Computed values

r2SCAN meta-GGA predicts that Ir6VTi in P4/mmm has a hull distance of 0.0 meV atom⁻¹, a crystal binding energy relative to isolated atoms of 7.18 eV/atom, a D(EF) of 0.46 per eV per atom, a band value of the electronic specific heat coefficient of 8.72 mJ/(mol K²), a ρ_calc of 18.5 g/cc and an energy of formation including the spin-orbit interaction of -0.664 eV/atom.

r2SCAN meta-GGA predicts that Ag5Ca in P6/mmm has a hull distance of 9 meV atom⁻¹, a crystal binding energy relative to isolated atoms of 2.89 eV/atom, a D(EF) of 0.35 per eV per atom, a band value of the electronic specific heat coefficient of 4.92 mJ/(mol K²) and a ρ_calc of 7.72 g/cc.

PBEsol+DMFT predicts that Ru3Ta5 in Cmmm has a γel of 11.080 mJ/(mol K²).

r2SCAN meta-GGA predicts that Zn5Mg7Ca in Imm2 has a hull distance of 10 meV atom⁻¹, a crystal binding energy relative to isolated atoms of 1.78 eV/atom, a D(EF) of 0.30 per eV per atom, a band value of the electronic specific heat coefficient of 9.4 mJ/(mol K²) and a ρ_calc of 3.54 g/cc.

r2SCAN meta-GGA predicts that Sc3Sb in Pmmn has a hull distance of 107 meV atom⁻¹, a crystal binding energy relative to isolated atoms of 4.22 eV/atom, a D(EF) of 0.60 per eV per atom, a band value of the electronic specific heat coefficient of 5.68 mJ/(mol K²), a ρ_calc of 4.74 g/cc and an energy of formation including the spin-orbit interaction of -0.566 eV/atom.

PBEsol+DMFT predicts that Pt3Mo in P6_3/mmc has a γel of 8.120 mJ/(mol K²).

r2SCAN meta-GGA predicts that Zn12Cu5La2 in R-3m has a hull distance of 20 meV atom⁻¹, a crystal binding energy relative to isolated atoms of 2.63 eV/atom, a D(EF) of 0.39 per eV per atom, a band value of the electronic specific heat coefficient of 17.3 mJ/(mol K²) and a ρ_calc of 7.74 g/cc.

r²SCAN+rVV10 predicts that SrHf4Te8 in C2/m has a hull distance of 42 meV atom⁻¹, a crystal binding energy relative to isolated atoms of 4.83 eV/atom, a D(EF) of 0.37 per eV per atom, a band value of the electronic specific heat coefficient of 11.3 mJ/(mol K²), a ρ_calc of 6.92 g/cc and an energy of formation including the spin-orbit interaction of -1.070 eV/atom.